{"compound": "NaBiCu2F8", "space_group": "I422, #97", "method": "r²SCAN", "Cv (T = 50 K) [J/(mol K)]": 60, "Cv (T = 100 K) [J/(mol K)]": 142, "Cv (T = 200 K) [J/(mol K)]": 228, "Cv (T = 298 K) [J/(mol K)]": 262, "Cv (T = 600 K) [J/(mol K)]": 289, "Cv (T = 1000 K) [J/(mol K)]": 295}
{"compound": "beta-ZnC2O4", "method": "r²SCAN", "Cv (T = 50 K) [J/(mol K)]": 19.6, "Cv (T = 100 K) [J/(mol K)]": 47.6, "Cv (T = 200 K) [J/(mol K)]": 82.6, "Cv (T = 298 K) [J/(mol K)]": 104.3, "Cv (T = 600 K) [J/(mol K)]": 140.0, "Cv (T = 1000 K) [J/(mol K)]": 158.9}